tetragonal titanium diphosphide [I4/mcm] by r2SCAN meta-GGA -> Ti 3d partial density of states at the Fermi level per eV per Ti atom 0.31, P 3p partial density of states at the Fermi level per eV per P atom 0.075
La8Co3Rh [Cm] by r2SCAN meta-GGA -> La 5d partial density of states at the Fermi level per eV per La atom 0.73, La 4f partial density of states at the Fermi level per eV per La atom 0.072, Co 3d partial density of states at the Fermi level per eV per Co atom 0.22, Rh 4d partial density of states at the Fermi level per eV per Rh atom 0.10
monoclinic InSbTe2 [P2_1/m] by r2SCAN+rVV10 -> In 5s partial density of states at the Fermi level per eV per In atom 0.085, In 5p partial density of states at the Fermi level per eV per In atom 0.044, Sb 5s partial density of states at the Fermi level per eV per Sb atom 0.016, Sb 5p partial density of states at the Fermi level per eV per Sb atom 0.17, Te 5s partial density of states at the Fermi level per eV per Te atom 0.008, Te 5p partial density of states at the Fermi level per eV per Te atom 0.10
RuRhPd [P4/nmm] by r2SCAN meta-GGA -> Ru 4d partial density of states at the Fermi level per eV per Ru atom 0.90, Rh 4d partial density of states at the Fermi level per eV per Rh atom 1.39, Pd 4d partial density of states at the Fermi level per eV per Pd atom 0.95
orthorhombic Ca2Au3In4 [Pnma] by r2SCAN meta-GGA -> Ca 3d partial density of states at the Fermi level per eV per Ca atom 0.35, Au 5d partial density of states at the Fermi level per eV per Au atom 0.078, In 5s partial density of states at the Fermi level per eV per In atom 0.068, In 5p partial density of states at the Fermi level per eV per In atom 0.47
ScZrS3 [P-6c2] by r2SCAN meta-GGA -> Sc 3d partial density of states at the Fermi level per eV per Sc atom 0.43, Zr 4d partial density of states at the Fermi level per eV per Zr atom 0.43, S 3p partial density of states at the Fermi level per eV per S atom 0.068
monoclinic ordered Bi2Te2.5Se0.5 [C2/m] by r2SCAN+rVV10 -> Bi 6s partial density of states at the Fermi level per eV per Bi atom 0.007, Bi 6p partial density of states at the Fermi level per eV per Bi atom 0.006, Te 5s partial density of states at the Fermi level per eV per Te atom 0.001, Te 5p partial density of states at the Fermi level per eV per Te atom 0.059, Se 4p partial density of states at the Fermi level per eV per Se atom 0.006
orthorhombic V3RuRh4 [Amm2] by r2SCAN meta-GGA -> V 3d partial density of states at the Fermi level per eV per V atom 1.07, Ru 4d partial density of states at the Fermi level per eV per Ru atom 0.56, Rh 4d partial density of states at the Fermi level per eV per Rh atom 0.38
hexagonal YRh2B [P6_222] by r2SCAN meta-GGA -> Y 4d partial density of states at the Fermi level per eV per Y atom 0.54, Rh 4d partial density of states at the Fermi level per eV per Rh atom 0.42, B 2p partial density of states at the Fermi level per eV per B atom 0.33
rhombohedral Y2Co15Cu2 [R-3m] by r2SCAN meta-GGA -> Y 4d partial density of states at the Fermi level per eV per Y atom 0.41, Co 3d partial density of states at the Fermi level per eV per Co atom 0.67, Cu 3d partial density of states at the Fermi level per eV per Cu atom 0.088
orthorhombic Ti2NiB2 [Cmmm] by r2SCAN meta-GGA -> Ti 3d partial density of states at the Fermi level per eV per Ti atom 0.79, Ni 3d partial density of states at the Fermi level per eV per Ni atom 0.74, B 2p partial density of states at the Fermi level per eV per B atom 0.096
tetragonal Sc2VGaN [P4/mmm] by r2SCAN meta-GGA -> Sc 3d partial density of states at the Fermi level per eV per Sc atom 0.52, V 3d partial density of states at the Fermi level per eV per V atom 0.97, Ga 4s partial density of states at the Fermi level per eV per Ga atom 0.009, Ga 4p partial density of states at the Fermi level per eV per Ga atom 0.14, N 2p partial density of states at the Fermi level per eV per N atom 0.052